Calculated properties

I41/amd TaBO4(100) on Fm-3m Rb2Te(110) was studied in r2SCAN+rVV10 with HSE06 band edges, where its VBO (TaBO4 relative to Rb2Te) equals -2.39 eV and its CBO (TaBO4 relative to Rb2Te) equals 0.39 eV.

Within r2SCAN+rVV10 with HSE06 band edges, a lithium chloride (100)/lanthanum borate (101) junction is found to have a VBO (LiCl relative to LaBO3) of -0.272 eV and a CBO (LiCl relative to LaBO3) of 0.888 eV.

a ferroelectric orthorhombic hafnium oxide (110)/yttrium orthoferrite (100) junction was studied in r2SCAN+rVV10 with HSE06 band edges, where its VBO (HfO2 relative to YFeO3) equals -0.40 eV and its CBO (HfO2 relative to YFeO3) equals 2.01 eV.

a bismuth ferrite (11-20)/potassium telluride (110) junction was studied in r2SCAN+rVV10 with HSE06 band edges, where its VBO (BiFeO3 relative to K2Te) equals -0.89 eV and its CBO (BiFeO3 relative to K2Te) equals -0.29 eV.

a bismuth sulfide (100)/gadolinium orthogallate (001) junction was studied in r2SCAN+rVV10 with HSE06 band edges (remark: 4f levels left out), where its VBO (Bi2S3 relative to GdGaO3) equals 1.37 eV and its CBO (Bi2S3 relative to GdGaO3) equals -2.82 eV.

Within r2SCAN+rVV10 with HSE06 band edges, P42/mnm MgF2(110) on I-42d CdSiAs2(101) is found to have a VBO (MgF2 relative to CdSiAs2) of -6.47 eV and a CBO (MgF2 relative to CdSiAs2) of 1.71 eV.

Within r2SCAN+rVV10, a zinc tin arsenide (110)/AlInP2 (112) [zincblende (110)] junction, lattice match 3 (remark: not checked against measurements) is found to have a VBO (ZnSnAs2 relative to AlInP2) of 0.70 eV and a CBO (ZnSnAs2 relative to AlInP2) of -0.83 eV.

a barium fluoride (110)/gallium(II) sulfide (0001) junction was studied in r2SCAN+rVV10 with HSE06 band edges, where its VBO (BaF2 relative to GaS) equals -2.29 eV and its CBO (BaF2 relative to GaS) equals 4.26 eV.